Calculated properties

beta-MnB was studied in TM, where its density of states within about 0.2 eV of the Fermi level equals 0.464 states/eV per atom, its spin polarisation near the Fermi level equals 31.72 % and its largest spin moment on one atom equals 1.939 μB.
K₄AgCl₅ (No. 166) was studied in PBEsol0, where its lowest optical phonon at the zone centre (negative if imaginary) equals 39.87 cm⁻¹.